Calculated properties

PdAl4 [Ccce]; DFT-r2SCAN; ratio of the second-greatest to the greatest of the three principal plasma energies: 0.94; share of sunlight that a flat surface absorbs: 23 %; transmittance of daylight through a film 10 nm thick: 19 %; plasmonic quality −ε1/ε2 at 350 nm: 1.08; reflectance at 350 nm: 70 %; contrast of the reflectance between polarisations at 350 nm: 9 points
Ni3Pt2B2 [C2/c]; DFT-r2SCAN; ratio of the second-greatest to the greatest of the three principal plasma energies: 0.91; share of sunlight that a flat surface absorbs: 38 %; transmittance of daylight through a film 10 nm thick: 25 %; plasmonic quality −ε1/ε2 at 633 nm: 0.30; reflectance at 633 nm: 60 %; contrast of the reflectance between polarisations at 633 nm: 4 points
Cu₅As [Cmmm]; r2SCAN+rVV10; ratio of the second-greatest to the greatest of the three principal plasma energies: 0.94; share of sunlight that a flat surface absorbs: 31 %; transmittance of daylight through a film 10 nm thick: 31 %; plasmonic quality −ε1/ε2 at 633 nm: 0.53; reflectance at 633 nm: 61 %; contrast of the reflectance between polarisations at 633 nm: 2 points